We ran r2SCAN on K2IrCl4F2 in I4/mmm and found that its NN Ir–F separation is 1.93 Å, its NN Ir–Cl separation is 2.33 Å and its NN K–Cl separation is 3.30 Å.